Simulation summary

At the r²SCAN level, F10NaSb3 (P6_3) shows an antimony 5s occupation number per atom of 1.7, a barycentre of the filled part of the Sb 5s band referenced to the valence band edge E_v of -4.73 eV, an antimony 5p occupation number per atom of 1.2, a barycentre of the filled part of the Sb 5p band referenced to the valence band edge E_v of -3.39 eV, a fluorine 2p occupation number per atom of 5.6 and a barycentre of the filled part of the F 2p band referenced to the valence band edge E_v of -3.09 eV. According to r2SCAN+rVV10 with HSE06 band edges, YPtSb (110) (F-43m) with an YNiBi (110) (F-43m) overlayer, fit 3 has a valence-band offset (YNiBi minus YPtSb) of -0.250 eV and a conduction-band offset (YNiBi minus YPtSb) of -0.674 eV. At the r2SCAN+rVV10 with HSE06 band edges level, TiO2 (112) (I4_1/amd) contacted by Ta2Te3 (20-1) (C2/m) (remark: this method failed a lab check: a barrier's change between two metals on one substrate) shows an electron barrier height of 0.33 eV and a hole barrier height of 3.26 eV. At the r²SCAN level, Rb3CaF6 (P-1) shows a m*_h (∥ [111]) of 2.0 mₑ.